Zn₃RaCs₂F₁₂ (space group R-3m); r2SCAN meta-GGA; states at the Fermi level 0.22 per eV per atom